First-principles data

Li$_{2}$GeS$_{3}$ [No. 44] / PET-MAD-S 1.6 (machine-learned potential) / unit-cell volume: 242.5 Å³ / number of atoms in the cell: 12
CeMgAg [No. 189] / r2SCAN / unit-cell volume: 230.3 Å³ / number of formula units Z: 3
YHf$_{4}$Ni$_{5}$ [No. 123] / r2SCAN / unit-cell volume (Z = 1): 163.9 Å³ / volume per atom: 16.39 Å³
PdSeS [No. 29] / r2SCAN+rVV10 / unit-cell volume (24 atoms): 494.4 Å³
Y$_{12}$Fe$_{2}$Ru$_{3}$Pb [No. 71] / r2SCAN / unit-cell volume (Z = 2): 923.0 Å³
CsKSeF$_{6}$ [No. 149] / PBEsol+D3(BJ) / unit-cell volume (Z = 1): 191.4 Å³
ordered Mg$_{0.25}$Hg$_{0.75}$S [No. 38] / PET-MAD-S 1.6 (machine-learned potential) / unit-cell volume (16 atoms): 404.1 Å³
BaLaZnIn$_{3}$ [No. 156] / MACE-MPA-0 (machine-learned potential) / unit-cell volume: 182.3 Å³ / number of formula units Z: 1
BaPd$_{2}$P$_{2}$ [No. 139] / optB88-vdW / unit-cell volume (Z = 2): 195.5 Å³ / volume per atom: 19.55 Å³
Ca$_{2}$NiC$_{2}$ [No. 164] / PBEsol / unit-cell volume (Z = 1): 83.90 Å³
Zr4AlN2 [Cmcm] / r2SCAN / unit-cell volume: 443.5 Å³ / number of atoms in the cell: 28
Sn4C2TeSe [P-6m2] / PBEsol / unit-cell volume (8 atoms): 158.7 Å³ / volume per atom: 19.84 Å³
Ba$_{2}$MgReN$_{4}$ [No. 11] / r2SCAN / unit-cell volume (Z = 2): 272.8 Å³
HfCuAl2 [P4/mmm] / r2SCAN / unit-cell volume: 63.32 Å³ / number of atoms in the cell: 4
Cd$_{2}$SnPbSb$_{4}$ [No. 82] / PBEsol / unit-cell volume: 560.2 Å³ / number of formula units Z: 2
UTa$_{3}$C$_{2}$N$_{2}$ [No. 194] / r2SCAN / unit-cell volume (16 atoms): 188.3 Å³
NbAsP [Cm] / rev-vdW-DF2 / unit-cell volume: 207.3 Å³ / number of atoms in the cell: 12 / volume per atom: 17.28 Å³
Y$_{2}$Ge$_{2}$O$_{7}$ [No. 12] / PBEsol / unit-cell volume: 307.8 Å³ / number of formula units Z: 2
ScNiAl$_{2}$ [No. 63] / HSE06 / unit-cell volume: 252.5 Å³ / number of atoms in the cell: 16
Zr$_{10}$CuSn$_{7}$ [No. 162] / r2SCAN / unit-cell volume (Z = 1): 390.4 Å³ / volume per atom: 21.69 Å³
ordered Sn$_{0.5}$Ge$_{0.5}$O [No. 7] / r2SCAN+rVV10 / unit-cell volume (8 atoms): 137.7 Å³ / volume per atom: 17.22 Å³
K$_{3}$H$_{2}$F [No. 139] / MS0 / unit-cell volume: 253.9 Å³ / number of formula units Z: 2
BaYAgSe2S [Cmcm] / r2SCAN+rVV10 / unit-cell volume: 613.9 Å³ / number of formula units Z: 4
Ta$_{3}$GaN [No. 63] / PET-OMat-S (machine-learned potential) / unit-cell volume (Z = 4): 291.1 Å³